Calculated properties

Li$_3$Sr$_2$YbBiSb$_2$ (Amm2)
functional: r2SCAN+rVV10
formation energy: -1.04 eV/atom

VMnRuGa (P4mm)
functional: DFT (r2SCAN)
formation energy: -0.34 eV/atom

europium tin iodide EuSnI$_4$ (P2/c)
functional: DFT (r2SCAN)
formation energy: -1.17 eV/atom

Hf-Ga-Al compound HfGaAl$_6$ (Cmmm)
functional: DFT (r2SCAN)
formation energy: -0.11 eV/atom